DFT results

Crystal  Symmetry  System  Functional  Result
Ca3Pt7Si2  R-3m  -  r2SCAN  5d-projected electron count per Pt site in the occupied bands 9.1; occupied Pt 5d band center relative to the Fermi level -3.81 eV; 3p-projected electron count per Si site in the occupied bands 2.9; occupied Si 3p band center relative to the Fermi level -5.21 eV
ordered Mg0.4Cd0.2Zn0.4Te  I-4m2  Ag at the Zn position (AgZn)  r2SCAN+rVV10, against HSE06's band edges  acceptor ionisation energy (E_A − E_V) 0.22 eV; ionization energy of the deepest defect level, measured from the nearer band edge 0.22 eV
Mg2CrTaN4  P2/m  -1.5% uniaxial strain along [100]  PBEsol+DMFT  largest persistent d-electron local moment in the paramagnet 2.818 Bohr magnetons; highest instantaneous on-site magnetic moment of the d electrons 3.050 Bohr magnetons
Ba5Pt2O9  P321  -  r2SCAN  5p-projected electron count per Ba site in the occupied bands 5.9; normalized first moment of the occupied Ba 5p projected density of states about the VBM -11.63 eV; 5d-projected electron count per Pt site in the occupied bands 7.7; normalized first moment of the occupied Pt 5d projected density of states about the VBM -3.76 eV; 2p-projected electron count per O site in the occupied bands 5.1; normalized first moment of the occupied O 2p projected density of states about the VBM -2.63 eV